Computed values

At the r2SCAN with HSE06 band edges level, antisite Cd on the Cu sublattice (CdCu) in stannite Cu2CdSnSe4 (growth conditions giving the lowest defect formation energy) (remark: further charges may be stable) shows a formation energy E_f of the defect with charge +1 for a Fermi level at the top of the valence band of -0.18 eV and a formation energy E_f of the defect with charge 0 for a Fermi level at the top of the valence band of 0.42 eV.

According to r2SCAN + SOC, negative charge carriers (e⁻) in Sr2SnSeS3 in Ama2, #40 has a Seebeck coefficient S at T = 600 K and doping concentration 1e+18 cm⁻³ of -556 uV/K, a Seebeck coefficient S at T = 600 K and doping concentration 1e+19 cm⁻³ of -362 uV/K, a Seebeck coefficient S at T = 600 K and doping concentration 1e+20 cm⁻³ of -193 uV/K and a Seebeck coefficient S at T = 600 K and doping concentration 1e+21 cm⁻³ of -84 uV/K.

According to r2SCAN+U+rVV10, KCaCrCl6 in P-31c has an average volume per atom of 27.7 Å^3/atom.

At the r2SCAN level, EuYPb6 in P4/mmm, #123 shows an average volume per atom of 29.3 Å^3/atom.